NiGe (space group P63/mmc) was studied in r2SCAN meta-GGA, where its imaginary part of the interband dielectric function at 0.5 eV equals 22, its imaginary part of the interband dielectric function at 0.75 eV equals 23, its imaginary part of the interband dielectric function at 1 eV equals 26, its imaginary part of the interband dielectric function at 1.25 eV equals 16, its imaginary part of the interband dielectric function at 1.5 eV equals 11 and its imaginary part of the interband dielectric function at 2 eV equals 15.
orthorhombic ordered Zr0.5Ti0.5Ni (space group Amm2, no. 38) was studied in r2SCAN meta-GGA, where its imaginary part of the interband dielectric function at 0.5 eV equals 70, its imaginary part of the interband dielectric function at 0.75 eV equals 57, its imaginary part of the interband dielectric function at 1 eV equals 50, its imaginary part of the interband dielectric function at 1.25 eV equals 33, its imaginary part of the interband dielectric function at 1.5 eV equals 25 and its imaginary part of the interband dielectric function at 2 eV equals 21.
orthorhombic NbPS (space group Immm, no. 71) was studied in r2SCAN meta-GGA, where its imaginary part of the interband dielectric function at 0.5 eV equals 19, its imaginary part of the interband dielectric function at 0.75 eV equals 8.8, its imaginary part of the interband dielectric function at 1 eV equals 8.3, its imaginary part of the interband dielectric function at 1.25 eV equals 15, its imaginary part of the interband dielectric function at 1.5 eV equals 19 and its imaginary part of the interband dielectric function at 2 eV equals 12.
Within r2SCAN meta-GGA, CaRu2Zn2C (space group P4/mmm) is found to have an imaginary part of the interband dielectric function at 3 eV of 12 and an imaginary part of the interband dielectric function at 5 eV of 5.8.
Within r2SCAN meta-GGA, tetragonal BaY4Ag5 (space group P4/mmm, no. 123) is found to have an imaginary part of the interband dielectric function at 3 eV of 6.7 and an imaginary part of the interband dielectric function at 5 eV of 4.5.
Within r2SCAN meta-GGA, cubic Sc3SnB (space group Pm-3m, no. 221) is found to have an imaginary part of the interband dielectric function at 3 eV of 15 and an imaginary part of the interband dielectric function at 5 eV of 9.5.
Within r2SCAN+rVV10, tetragonal SrPt2Bi4 (space group P42/mnm, no. 136) is found to have an imaginary part of the interband dielectric function at 0.5 eV of 48, an imaginary part of the interband dielectric function at 0.75 eV of 54, an imaginary part of the interband dielectric function at 1 eV of 43, an imaginary part of the interband dielectric function at 1.25 eV of 33, an imaginary part of the interband dielectric function at 1.5 eV of 32 and an imaginary part of the interband dielectric function at 2 eV of 23.
PdAgZn2 (space group Fm-3m) was studied in r2SCAN meta-GGA, where its imaginary part of the interband dielectric function at 3 eV equals 3.9 and its imaginary part of the interband dielectric function at 5 eV equals 5.1.
orthorhombic Zr2AlSi3 (space group Amm2, no. 38) was studied in r2SCAN meta-GGA, where its imaginary part of the interband dielectric function at 3 eV equals 22 and its imaginary part of the interband dielectric function at 5 eV equals 14.
orthorhombic La8InAl2 (space group Immm, no. 71) was studied in r2SCAN meta-GGA, where its imaginary part of the interband dielectric function at 3 eV equals 10 and its imaginary part of the interband dielectric function at 5 eV equals 5.2.
Within r2SCAN+rVV10, triclinic HSeF (space group P1, no. 1) is found to have an imaginary part of the interband dielectric function at 0.5 eV of 20, an imaginary part of the interband dielectric function at 0.75 eV of 14, an imaginary part of the interband dielectric function at 1 eV of 11, an imaginary part of the interband dielectric function at 1.25 eV of 9.2, an imaginary part of the interband dielectric function at 1.5 eV of 9.3 and an imaginary part of the interband dielectric function at 2 eV of 13.
Hf4AgZn (space group P4/mmm) was studied in r2SCAN meta-GGA, where its imaginary part of the interband dielectric function at 0.5 eV equals 49, its imaginary part of the interband dielectric function at 0.75 eV equals 31, its imaginary part of the interband dielectric function at 1 eV equals 30, its imaginary part of the interband dielectric function at 1.25 eV equals 24, its imaginary part of the interband dielectric function at 1.5 eV equals 22 and its imaginary part of the interband dielectric function at 2 eV equals 21.
tetragonal LaYCu2Bi4 (space group P4mm, no. 99) was studied in r2SCAN+rVV10, where its imaginary part of the interband dielectric function at 3 eV equals 17 and its imaginary part of the interband dielectric function at 5 eV equals 8.0.
Within r2SCAN meta-GGA, trigonal RhPdBi2 (space group P-3m1, no. 164) is found to have an imaginary part of the interband dielectric function at 0.5 eV of 55, an imaginary part of the interband dielectric function at 0.75 eV of 53, an imaginary part of the interband dielectric function at 1 eV of 50, an imaginary part of the interband dielectric function at 1.25 eV of 33, an imaginary part of the interband dielectric function at 1.5 eV of 20 and an imaginary part of the interband dielectric function at 2 eV of 16.
Within r2SCAN meta-GGA, orthorhombic Y2Au8Ga (space group Immm, no. 71) is found to have an imaginary part of the interband dielectric function at 3 eV of 8.2 and an imaginary part of the interband dielectric function at 5 eV of 6.6.
Nb6RhSn (space group Pm-3) was studied in r2SCAN meta-GGA, where its imaginary part of the interband dielectric function at 0.5 eV equals 113, its imaginary part of the interband dielectric function at 0.75 eV equals 58, its imaginary part of the interband dielectric function at 1 eV equals 57, its imaginary part of the interband dielectric function at 1.25 eV equals 62, its imaginary part of the interband dielectric function at 1.5 eV equals 57 and its imaginary part of the interband dielectric function at 2 eV equals 33.